First-principles data

K2Cu3S3 (space group P-62m); r2SCAN; formation energy -0.73 eV per atom
Mg3Zn3STe5 (space group P3m1); r2SCAN; formation energy -0.87 eV per atom
Li2GeI4 (space group P-3m1, #164); r2SCAN; formation energy -0.90 eV per atom
Na3(BF4)I2 (space group Cmc2_1, #36); PBE; formation energy -2.25 eV per atom
CsYbBr3 (space group P4/mbm, #127); PBE; formation energy -1.91 eV per atom
TiHfCN (space group P4/mmm, #123); MACE-MPA-0 (machine-learned potential); formation energy -1.42 eV per atom
In2NaLiO2 (space group P4/mmm), 2 + 2 superlattice; MACE-MPA-0 (machine-learned potential); formation energy -1.11 eV per atom
ZrCu4Al8 (space group I4/mmm, #139); r2SCAN; formation energy -0.29 eV per atom
HfSiC2 (space group P-4m2); PBEsol; formation energy 0.01 eV per atom
MnCo2Zn2 (space group P4_12_12, #92); r2SCAN; formation energy -0.09 eV per atom
NaHF2 (sodium bifluoride) (space group I4/mcm, #140); r2SCAN; formation energy -2.37 eV per atom [experiment: NaHF2 (R-3m): formation enthalpy = -915.1 kJ/mol (298 K)]
KAsF6 (space group P-3); r²SCAN+rVV10; formation energy -2.65 eV per atom
Ru2H (space group P-31m, #162); r2SCAN; formation energy 0.11 eV per atom
VFeB (space group Cmcm, #63); r2SCAN; formation energy -0.56 eV per atom
PdIn2 (space group I4/mcm, #140); r²SCAN+rVV10; formation energy -0.44 eV per atom
Na16In2S7 (space group P4/mmm, #123); r²SCAN+rVV10; formation energy -1.07 eV per atom